Computed values

| compound | symmetry | system | functional | remark | result |
|---|---|---|---|---|---|
| trigonal BaMg2Bi2 | #164 | Te_Bi | HSE06 hybrid DFT | - | charge-state transition level (0/+) referenced to the VBM 1.12 eV; charge-state transition level (0/+) under the CBM 0.00 eV |
| CeB2O4Cl | P-1 | (010) surface, ending in Cl over Ce, O and O | r2SCAN+U | - | local magnetic moment of the topmost Ce atoms 0.92 μB |
| NdAlGe2O7 | P21/c | - | r2SCAN meta-GGA | 4f levels left out | calculated bandgap energy 4.2 eV |
| triclinic LiSiSe2 | #2 | - | r2SCAN meta-GGA | - | formation energy relative to the convex hull 0.0 meV/atom; energy of cohesion 3.69 eV per atom; ρ_calc 3.52 g/cm3 |
| KNa3(SeO3)2 | P-3 | - | r2SCAN meta-GGA | - | formation energy relative to the convex hull 21 meV/atom; energy of cohesion 3.75 eV per atom; ρ_calc 3.19 g/cm3 |
| rhombohedral Y2GeAt2 | #166 | - | r2SCAN+rVV10 | - | formation energy relative to the convex hull 0.0 meV/atom; ρ_calc 6.58 g/cm3; energy of formation including the spin-orbit interaction -1.204 eV per atom; total DOS at the Fermi energy calculated with SOC 0.03 per eV per atom |
| tetragonal BaZn(O2)2 | #122 | - | r2SCAN meta-GGA | - | calculated bandgap energy 3.2 eV |
| orthorhombic NiSi | #59 | dilute Ga solute | r2SCAN meta-GGA | it replaces Si; with a chemical potential of -0.16 eV for the replaced atom | heat of solution with respect to the pure elemental solute -0.09 eV |